At the r2SCAN+U level, Sr2FeOsO6 [Fm-3m] shows a valence-band separation E_v1 − E_v2 within the VBM spin channel of 0.58 eV. At the r2SCAN+U level, triclinic Bi₂MnFeO₆ [P1, no. 1] shows a valence-band separation E_v1 − E_v2 within the VBM spin channel of 0.47 eV. At the r2SCAN+U level, monoclinic Cu₂CoSiO₅ [C2/m, no. 12] shows a valence-band separation E_v1 − E_v2 within the VBM spin channel of 0.06 eV. At the r2SCAN+U level, orthorhombic NH₄MnF₃ [Pnma, no. 62] shows a valence-band separation E_v1 − E_v2 within the VBM spin channel of 0.00 eV. According to r²SCAN, trigonal LaTiOsO₆ [P312, no. 149] has a valence-band separation E_v1 − E_v2 within the VBM spin channel of 0.01 eV. At the r2SCAN+U+rVV10 level, triclinic manganese hydrazinium sulfate [P-1, no. 2] shows a valence-band separation E_v1 − E_v2 within the VBM spin channel of 0.35 eV. According to r2SCAN+U, hexagonal indium manganite [P6₃/mmc, no. 194] has a valence-band separation E_v1 − E_v2 within the VBM spin channel of 0.00 eV. According to r2SCAN+rVV10, monoclinic KTlRuCl₆ [C2, no. 5] has a valence-band separation E_v1 − E_v2 within the VBM spin channel of 0.46 eV.